Nd(OH)₃·H₂O (space group Pnma, #62) was studied in PBEsol, where its conventional cell volume equals 718.4 Å³ and its number of formula units Z equals 8.
TaOF3 (space group I4/m) was studied in r2SCAN+rVV10, where its conventional cell volume equals 527.2 Å³ and its number of atoms in the cell equals 40.
Within HSE06, TaWRu₆ intermetallic (space group P4/mmm, #123) is found to have a conventional cell volume (Z = 1) of 112.7 Å³.
rhombohedral perovskite BiAlO₃ was studied in PBEsol, where its conventional cell volume (hexagonal axes) equals 337.8 Å³, its number of atoms in the cell equals 30 and its volume per atom equals 11.26 Å³.
Within r2SCAN, Rh₄Ni intermetallic (space group I4/mmm, #139) is found to have a conventional cell volume of 131.6 Å³ and a number of atoms in the cell of 10.
MgIn2As2 (space group P63/mmc) was studied in PET-OMat-S (machine-learned potential), where its conventional cell volume (10 atoms) equals 256.3 Å³.
Sc₄Sb₂BiP (space group P3̄m1, #164) was studied in HISS, where its conventional cell volume (8 atoms) equals 192.1 Å³.
Li4(CN2)F2 (space group R-3m) was studied in HSE06, where its conventional cell volume (hexagonal axes) equals 273.8 Å³ and its number of formula units Z equals 3.
titanium gallium carbide (Ti₃GaC₂) (space group P6₃/mmc, #194) was studied in PET-OMAD-S (machine-learned potential), where its conventional cell volume (Z = 2) equals 146.7 Å³.
SmPN3 (space group C2/c) was studied in r2SCAN, where its conventional cell volume equals 501.6 Å³, its number of atoms in the cell equals 40 and its volume per atom equals 12.54 Å³.
Within AM05, BaSrPd2Ag (space group C2) is found to have a conventional cell volume of 247.8 Å³, a number of formula units Z of 2 and a volume per atom of 24.78 Å³.
alpha′-Ag3In (space group Pm-3m) was studied in SG4, where its conventional cell volume equals 70.90 Å³, its number of formula units Z equals 1 and its volume per atom equals 17.73 Å³.